| Crystal | Space group | Method | in-plane (ab) electron effective mass [m_e] |
|---|---|---|---|
| SrPd(SO4)2 | R-3 | DFT (r2SCAN) | 16 |